Simulation summary

Formula	Space group	Functional	Result
LaZn2	P6/mmm	r²SCAN	states at the Fermi level per eV per atom of its element (La 5d) 1.53; states at the Fermi level per eV per atom of its element (La 4f) 0.15; states at the Fermi level per eV per atom of its element (Zn 3d) 0.012
V2Rh3Ir3	Amm2	r²SCAN	states at the Fermi level per eV per atom of its element (V 3d) 0.35; states at the Fermi level per eV per atom of its element (Rh 4d) 0.46; states at the Fermi level per eV per atom of its element (Ir 5d) 0.36
rhombohedral antimony	R-3m	r2SCAN+rVV10	states at the Fermi level per eV per atom of its element (Sb 5s) 0.015; states at the Fermi level per eV per atom of its element (Sb 5p) 0.056
RhPt2	Immm	r²SCAN	states at the Fermi level per eV per atom of its element (Rh 4d) 1.41; states at the Fermi level per eV per atom of its element (Pt 5d) 0.87
La2YRh4As3	P-4m2	r²SCAN	states at the Fermi level per eV per atom of its element (La 5d) 0.62; states at the Fermi level per eV per atom of its element (La 4f) 0.076; states at the Fermi level per eV per atom of its element (Y 4d) 0.54; states at the Fermi level per eV per atom of its element (Rh 4d) 0.54; states at the Fermi level per eV per atom of its element (As 4s) 0.016; states at the Fermi level per eV per atom of its element (As 4p) 0.23
C15 ScIr2	Fd-3m	r²SCAN	states at the Fermi level per eV per atom of its element (Sc 3d) 0.48; states at the Fermi level per eV per atom of its element (Ir 5d) 0.59
Sr2Pd4GaSb3	P-4m2	r²SCAN	states at the Fermi level per eV per atom of its element (Sr 4d) 0.47; states at the Fermi level per eV per atom of its element (Pd 4d) 0.35; states at the Fermi level per eV per atom of its element (Ga 4s) 0.15; states at the Fermi level per eV per atom of its element (Ga 4p) 0.54; states at the Fermi level per eV per atom of its element (Sb 5s) 0.059; states at the Fermi level per eV per atom of its element (Sb 5p) 0.58
Sc5Ni4Ag	P4/mmm	r²SCAN	states at the Fermi level per eV per atom of its element (Sc 3d) 0.64; states at the Fermi level per eV per atom of its element (Ni 3d) 0.53; states at the Fermi level per eV per atom of its element (Ag 4d) 0.053
SrAg5In2	Immm	r²SCAN	states at the Fermi level per eV per atom of its element (Sr 4d) 0.55; states at the Fermi level per eV per atom of its element (Ag 4d) 0.044; states at the Fermi level per eV per atom of its element (In 5s) 0.075; states at the Fermi level per eV per atom of its element (In 5p) 0.63
Ni2PtSn	Fm-3m	r²SCAN	states at the Fermi level per eV per atom of its element (Ni 3d) 0.63; states at the Fermi level per eV per atom of its element (Pt 5d) 0.40; states at the Fermi level per eV per atom of its element (Sn 5s) 0.046; states at the Fermi level per eV per atom of its element (Sn 5p) 0.29
Y2Cr2Ge2C	C2/m	r²SCAN	states at the Fermi level per eV per atom of its element (Y 4d) 0.37; states at the Fermi level per eV per atom of its element (Cr 3d) 0.46; states at the Fermi level per eV per atom of its element (Ge 4s) 0.013; states at the Fermi level per eV per atom of its element (Ge 4p) 0.12; states at the Fermi level per eV per atom of its element (C 2p) 0.046
Sr4Pd2Au	Cm	r²SCAN	states at the Fermi level per eV per atom of its element (Sr 4d) 0.41; states at the Fermi level per eV per atom of its element (Pd 4d) 0.061; states at the Fermi level per eV per atom of its element (Au 5d) 0.023
La4Ni5Cu2	P2/m	r²SCAN	states at the Fermi level per eV per atom of its element (La 5d) 0.46; states at the Fermi level per eV per atom of its element (La 4f) 0.058; states at the Fermi level per eV per atom of its element (Ni 3d) 0.35; states at the Fermi level per eV per atom of its element (Cu 3d) 0.059
RhPt6Au	P4/mmm	r²SCAN	states at the Fermi level per eV per atom of its element (Rh 4d) 1.21; states at the Fermi level per eV per atom of its element (Pt 5d) 1.02; states at the Fermi level per eV per atom of its element (Au 5d) 0.29
Mg4ZrNb3N8	R-3m	r²SCAN	states at the Fermi level per eV per atom of its element (Zr 4d) 0.30; states at the Fermi level per eV per atom of its element (Nb 4d) 0.80; states at the Fermi level per eV per atom of its element (N 2p) 0.14
LuCuSi	P63/mmc	r²SCAN	states at the Fermi level per eV per atom of its element (Lu 5d) 0.63; states at the Fermi level per eV per atom of its element (Lu 4f) 0.002; states at the Fermi level per eV per atom of its element (Cu 3d) 0.083; states at the Fermi level per eV per atom of its element (Si 3p) 0.17